Simulation summary

Cd3HgSTe3 in #156 by BEEF-vdW -> conventional cell volume 278.1 Å³, number of atoms in the cell 8, volume per atom 34.76 Å³
SrSn2 in #74 by DFT-r2SCAN -> volume of the conventional unit cell (12 atoms) 376.4 Å³, volume per atom 31.37 Å³